Ba2InGe in P21/m by r²SCAN => elastic constant C44 25.6 GPa, elastic constant C55 13.8 GPa, elastic constant C66 15.7 GPa, elastic constant C15 1.9 GPa, elastic constant C25 1.7 GPa, elastic constant C35 3.3 GPa
CoZnIn2 in P42/mnm by r²SCAN => ρ 7.89 g/cm3, formation energy ΔE_cp relative to the most competing phases 8 meV per atom, cohesion energy 2.79 eV/atom
TiW in Cmmm by r²SCAN => mean vibrational wavenumber of the Ti sublattice 212 cm^-1, mean vibrational wavenumber of the W sublattice 130 cm^-1
Ag2ZnSiTe4 in I-42m by SevenNet-l3i5 (machine-learned potential) (remark: without LO-TO splitting) => top zone-centre optical mode 318 cm^-1
Zr7O8N4 in P-1 by r²SCAN => bulk-to-shear modulus ratio 2.05, P-wave velocity V_P 7.25 km/s, transverse speed of sound 3.94 km/s, Debye sound velocity v_D 4.39 km/s, Debye temperature (Θ_D) 567 K, amorphous limit of the lattice thermal conductivity 1.6 W/m-K
D022 NbAl3 in I4/mmm by RPBE => formation energy per atom -0.42 eV/atom
GeAsTe in Pnna by r²SCAN+rVV10 => nearest-neighbour Ge–As distance 2.46 Å, nearest-neighbour Ge–Te distance 2.57 Å
CsNa2AsSe4 in I-42m by PET-MAD-S 1.6+D3(BJ) (machine-learned potential) => G_VRH 7.88 GPa, Hill-averaged Young's modulus 21.08 GPa, elastic stiffness coefficient c11 43.50 GPa, elastic stiffness coefficient c12 20.54 GPa, elastic stiffness coefficient c13 12.36 GPa, elastic stiffness coefficient c33 27.10 GPa
CaMgCuGe2 in I-4m2 by r²SCAN => Fermi-level DOS projected onto Ca 3d orbitals (per eV per Ca atom) 0.15, Fermi-level DOS projected onto Cu 3d orbitals (per eV per Cu atom) 0.092, Fermi-level DOS projected onto Ge 4s orbitals (per eV per Ge atom) 0.019, Fermi-level DOS projected onto Ge 4p orbitals (per eV per Ge atom) 0.32
Li(100) grown on AlB2(0001), fit 4 by r²SCAN+rVV10 => work of interfacial separation 3.49 J m⁻², d_min (film–substrate) 2.31 Å, work function difference (Li minus AlB2) -2.93 eV
CdZnSeTe in I212121, under 2 GPa pressure by HSE => lowest zone-centre optic mode frequency (negative when imaginary) 44.72 cm^-1
Mn4Co3Rh in I4/mmm by r²SCAN => ε_1 at 633 nm 10, imaginary part of the dielectric function at 633 nm 16
Ca8RhSn2 in C2/m by r²SCAN => bulk modulus 31 GPa
Y2ScHfN4 in P2/m by r²SCAN => principal component of the electric field gradient at the scandium site 0.69 ×10²¹ V/m², EFG asymmetry (Sc) 0.07, Sc quadrupolar coupling constant C_Q (absolute value) 3.69 MHz, highest ν_NQR(Sc) 0.789 MHz, principal component of the electric field gradient at the hafnium site 4.56 ×10²¹ V/m², EFG asymmetry (Hf) 0.85
Zr5MnRu4 in P4/mmm by r²SCAN => magnetic moment at the Mn site 3.43 Bohr magnetons
VSn2S3Se3 in R3 by rVV10 => lowest zone-centre optic mode frequency (negative when imaginary) 49.18 cm^-1
Y2GeSb in Cmcm by r²SCAN+rVV10 => Sb quadrupolar coupling constant C_Q (absolute value) 15.3 MHz, highest ν_NQR(Sb) 4.52 MHz
Y4SiSbSe2 in P2/m by r²SCAN+rVV10 (remark: metallic, and in good metals electrons carry most of the heat) => bulk-to-shear modulus ratio 1.54, P-wave velocity V_P 5.05 km/s, transverse speed of sound 2.98 km/s, Debye sound velocity v_D 3.30 km/s, Debye temperature (Θ_D) 333 K, amorphous limit of the lattice thermal conductivity 0.70 W/m-K
BaYGe4N7 in P63mc by HSE => electronic dielectric constant 5.21, refractive index 2.28, linear birefringence 0.006, sub-bandgap reflectance 0.153, electronic polarizability 24.5 Å³ per formula unit
Ti4IrRh3As4 in P-43m by GGA-PBEsol => V/N 16.6 Å^3/atom
SrScTiPt2 in I-4m2 by r²SCAN => Fermi-level DOS projected onto Sr 4d orbitals (per eV per Sr atom) 0.43, Fermi-level DOS projected onto Sc 3d orbitals (per eV per Sc atom) 0.64, Fermi-level DOS projected onto Ti 3d orbitals (per eV per Ti atom) 1.36, Fermi-level DOS projected onto Pt 5d orbitals (per eV per Pt atom) 0.10
YCrO4F in C2/m by r²SCAN => yttrium 4d occupation number per atom 1.0, normalized first moment of the occupied Y 4d projected density of states about the VBM -3.01 eV, chromium 3d occupation number per atom 3.9, normalized first moment of the occupied Cr 3d projected density of states about the VBM -3.79 eV, oxygen 2p occupation number per atom 4.7, normalized first moment of the occupied O 2p projected density of states about the VBM -2.18 eV
MnCl2·2H2O in C2/m by r²SCAN+U+rVV10 (remark: has imaginary modes; without LO-TO splitting) => top zone-centre optical mode 3600 cm^-1
SrCa2BiN in P4/mmm, La replacing Sr by r²SCAN+rVV10 with HSE06 band edges => ε(0/+1) − E_v 0.82 eV, E_c − ε(0/+1) 0.01 eV